{"compound": "ZnCaOSe", "space_group": "P6_3mc", "method": "r²SCAN", "elastic constant C11 [GPa]": 126, "elastic constant C12 [GPa]": 53.4, "elastic constant C13 [GPa]": 43.0, "elastic constant C33 [GPa]": 97.3, "elastic constant C44 [GPa]": 31.0}
{"compound": "calcium trifluoromethanesulfonate", "space_group": "R-3", "method": "r2SCAN+rVV10", "elastic constant C11 [GPa]": 12.5, "elastic constant C12 [GPa]": 1.9, "elastic constant C13 [GPa]": 8.7, "elastic constant C33 [GPa]": 31.0, "elastic constant C44 [GPa]": 8.3, "elastic constant C14 [GPa]": 0.8}
{"compound": "Ag2BaGeS4", "space_group": "I222", "method": "r²SCAN", "elastic constant C44 [GPa]": 16.8, "elastic constant C55 [GPa]": 18.6, "elastic constant C66 [GPa]": 23.5}
{"compound": "YbLiSb", "space_group": "Pnma", "method": "r²SCAN", "elastic constant C44 [GPa]": 41.5, "elastic constant C55 [GPa]": 30.7, "elastic constant C66 [GPa]": 40.0}
{"compound": "Au2(SeO3)2(SeO4)", "space_group": "Cmc21", "method": "r2SCAN+rVV10 and r2SCAN", "elastic constant C11 [GPa]": 72.3, "elastic constant C12 [GPa]": -2.8, "elastic constant C13 [GPa]": 22.9, "elastic constant C22 [GPa]": 257, "elastic constant C23 [GPa]": 21.0, "elastic constant C33 [GPa]": 44.8}
{"compound": "Ni4ZrHf2Ge2Si2", "space_group": "Immm", "method": "r²SCAN", "elastic constant C44 [GPa]": 110, "elastic constant C55 [GPa]": 103, "elastic constant C66 [GPa]": 135}
{"compound": "Bi2Eu", "space_group": "Cmcm", "method": "r2SCAN+rVV10", "elastic constant C44 [GPa]": 25.9, "elastic constant C55 [GPa]": 37.3, "elastic constant C66 [GPa]": 22.5}
{"compound": "C18H30Ag6N4O18S2", "space_group": "P-1", "method": "r2SCAN+rVV10", "elastic constant C45 [GPa]": -0.7, "elastic constant C46 [GPa]": 1.0, "elastic constant C56 [GPa]": 0.3}
{"compound": "C11H11NOS2", "space_group": "P-1", "method": "r2SCAN+rVV10", "elastic constant C44 [GPa]": 5.6, "elastic constant C55 [GPa]": 8.2, "elastic constant C66 [GPa]": 7.4, "elastic constant C14 [GPa]": 2.9, "elastic constant C15 [GPa]": -7.7, "elastic constant C16 [GPa]": -4.5}
{"compound": "Ag2IrSc3", "space_group": "Cmmm", "method": "r²SCAN", "elastic constant C11 [GPa]": 166, "elastic constant C12 [GPa]": 72.9, "elastic constant C13 [GPa]": 90.6, "elastic constant C22 [GPa]": 171, "elastic constant C23 [GPa]": 92.7, "elastic constant C33 [GPa]": 129}
{"compound": "TiNb3C2As2", "space_group": "P3m1", "method": "r²SCAN", "elastic constant C11 [GPa]": 351, "elastic constant C12 [GPa]": 113, "elastic constant C13 [GPa]": 146, "elastic constant C33 [GPa]": 365, "elastic constant C44 [GPa]": 175, "elastic constant C14 [GPa]": 3.1}
{"compound": "double perovskite ReFeCa2O6", "method": "r2SCAN+U", "elastic constant C46 [GPa]": 2.1}
{"compound": "FeSr3N3", "space_group": "Cmcm", "method": "r²SCAN", "elastic constant C44 [GPa]": 40.0, "elastic constant C55 [GPa]": 23.4, "elastic constant C66 [GPa]": 23.4}
{"compound": "CrSnF4", "space_group": "C2/c", "method": "r2SCAN+U", "elastic constant C44 [GPa]": 31.2, "elastic constant C55 [GPa]": 20.1, "elastic constant C66 [GPa]": 11.1, "elastic constant C15 [GPa]": -0.7, "elastic constant C25 [GPa]": -3.6, "elastic constant C35 [GPa]": -21.6}
{"compound": "barium monofluorophosphate", "space_group": "P2_1/c", "method": "r²SCAN", "elastic constant C46 [GPa]": 1.0}
{"compound": "Bi2SeS2", "space_group": "Immm", "method": "r2SCAN+rVV10", "elastic constant C11 [GPa]": 86.6, "elastic constant C12 [GPa]": 26.6, "elastic constant C13 [GPa]": 21.6, "elastic constant C22 [GPa]": 136, "elastic constant C23 [GPa]": 31.3, "elastic constant C33 [GPa]": 40.6}